{"compound": "ZnCN2", "space_group": "I-42d", "system": "N on Zn's site", "method": "DD-RSH-CAM", "(3+/2+) thermodynamic transition level above the valence band edge [eV]": 0.21, "(3+/2+) thermodynamic transition level below the conduction band edge [eV]": 6.09, "(2+/1+) thermodynamic transition level above the valence band edge [eV]": 0.87, "(2+/1+) thermodynamic transition level below the conduction band edge [eV]": 5.43, "(1+/0) thermodynamic transition level above the valence band edge [eV]": 1.98, "(1+/0) thermodynamic transition level below the conduction band edge [eV]": 4.33}
{"compound": "hexagonal BaTiO3", "space_group": "P63/mmc", "system": "Cl on O's site, site 6h at 0.52 0.04 0.25", "method": "DD-RSH-CAM", "remark": "further charges may be stable; The perfect crystal gains by a distortion that a defect or a carrier set off in another calculation, so it is probably unstable at 0 K, and these numbers are for the undistorted form", "(1+/0) thermodynamic transition level above the valence band edge [eV]": 3.79}
{"compound": "wurtz-kesterite copper zinc silicon sulfide", "system": "Co(Zn) center", "method": "DD-RSH-CAM", "(0/1-) thermodynamic transition level above the valence band edge [eV]": 3.55, "(0/1-) thermodynamic transition level below the conduction band edge [eV]": 0.19}
{"compound": "Bi3In5S12", "space_group": "C2/m", "system": "interstitial H", "method": "r2SCAN with HSE06 band edges", "remark": "further charges may be stable", "(1+/1-) thermodynamic transition level above the valence band edge [eV]": 2.08, "(1+/1-) thermodynamic transition level below the conduction band edge [eV]": 0.01}
{"compound": "ordered MgSn₀.₅Si₀.₅As₂", "space_group": "I4̄", "system": "O(As) center", "method": "r2SCAN+rVV10 with HSE06 band edges", "(0/1-) thermodynamic transition level above the valence band edge [eV]": 0.86, "(0/1-) thermodynamic transition level below the conduction band edge [eV]": 1.03}
{"compound": "Ba₃ZnNb₂O₉ (barium zinc niobate)", "space_group": "P3̄m1", "system": "V(Nb) center", "method": "hybrid DFT (HSE06)", "(0/1-) thermodynamic transition level above the valence band edge [eV]": 1.86, "(0/1-) thermodynamic transition level below the conduction band edge [eV]": 2.49, "(1-/5-) thermodynamic transition level above the valence band edge [eV]": 2.31, "(1-/5-) thermodynamic transition level below the conduction band edge [eV]": 2.05}
{"compound": "β-Si3N4", "space_group": "P63/m", "system": "Na on Si's site", "method": "hybrid DFT (HSE06)", "(0/1-) thermodynamic transition level above the valence band edge [eV]": 1.04, "(0/1-) thermodynamic transition level below the conduction band edge [eV]": 4.73, "(1-/2-) thermodynamic transition level above the valence band edge [eV]": 1.74, "(1-/2-) thermodynamic transition level below the conduction band edge [eV]": 4.03, "(2-/3-) thermodynamic transition level above the valence band edge [eV]": 2.41, "(2-/3-) thermodynamic transition level below the conduction band edge [eV]": 3.36}
{"compound": "rutile TiO2", "space_group": "P42/mnm", "system": "interstitial Mg", "method": "hybrid DFT (HSE06)", "remark": "further charges may be stable", "(2+/1+) thermodynamic transition level above the valence band edge [eV]": 3.23, "(2+/1+) thermodynamic transition level below the conduction band edge [eV]": 0.17}
{"compound": "a-In0.1429Ga0.1429Zn0.1429O0.5714", "system": "La substituting for In, site-averaged", "method": "hybrid DFT (HSE06)", "remark": "this method failed its lab check; a learned potential made the glass; the carrier often lies away from the defect", "(1+/0) thermodynamic transition level above the valence band edge [eV]": 0.57, "(1+/0) thermodynamic transition level below the conduction band edge [eV]": 2.12}
{"compound": "Ge₂N₆Sr₅", "space_group": "C2/c", "system": "vanadium substituting for germanium", "method": "hybrid DFT (HSE06)", "remark": "further charges may be stable", "(1+/0) thermodynamic transition level above the valence band edge [eV]": 2.34, "(1+/0) thermodynamic transition level below the conduction band edge [eV]": 0.17}
{"compound": "Li₇NbO₆", "space_group": "R3", "system": "Cl(O) center, Wyckoff site 9b, x = 0.05, y = 0.35, z = 0.93", "method": "r2SCAN with HSE06 band edges", "remark": "further charges may be stable; The perfect crystal gains by a distortion that a defect or a carrier set off in another calculation, so it is probably unstable at 0 K, and these numbers are for the undistorted form", "(1+/0) thermodynamic transition level above the valence band edge [eV]": 4.38}
{"compound": "ordered AlSb₀.₅As₀.₅", "space_group": "I4̄2d", "system": "Mg(Al) center", "method": "DD-RSH-CAM", "(0/1-) thermodynamic transition level above the valence band edge [eV]": 0.04, "(0/1-) thermodynamic transition level below the conduction band edge [eV]": 1.87}
{"compound": "Al₂BaGe₂O₈ feldspar", "system": "V(O) center, site (0.05, 0.12, 0.99), multiplicity 8, Wyckoff letter f", "method": "DD-RSH-CAM", "remark": "further charges may be stable", "(2+/0) thermodynamic transition level above the valence band edge [eV]": 4.48, "(2+/0) thermodynamic transition level below the conduction band edge [eV]": 4.10}
{"compound": "AlP₃Sr₃", "space_group": "Cmce", "system": "V(P) center, Wyckoff position 16g (0.16, 0.2, 0.62)", "method": "DD-RSH-CAM", "remark": "further charges may be stable", "(3+/2+) thermodynamic transition level above the valence band edge [eV]": 0.36, "(3+/2+) thermodynamic transition level below the conduction band edge [eV]": 1.65, "(2+/1+) thermodynamic transition level above the valence band edge [eV]": 0.85, "(2+/1+) thermodynamic transition level below the conduction band edge [eV]": 1.15}
{"compound": "anorpiment (arsenic trisulfide)", "space_group": "P1̄", "system": "As(S) center, Wyckoff 2i, at 0.5 0.12 0.76 in direct coordinates", "method": "hybrid DFT (HSE06)", "(1+/0) thermodynamic transition level above the valence band edge [eV]": 0.79, "(1+/0) thermodynamic transition level below the conduction band edge [eV]": 1.84, "(0/1-) thermodynamic transition level above the valence band edge [eV]": 1.51, "(0/1-) thermodynamic transition level below the conduction band edge [eV]": 1.13}
{"compound": "AgInSeTe", "space_group": "Cc", "system": "Sr(Ag) center", "method": "r2SCAN+rVV10 with HSE06 band edges", "(1+/0) thermodynamic transition level above the valence band edge [eV]": 0.91, "(1+/0) thermodynamic transition level below the conduction band edge [eV]": 0.01}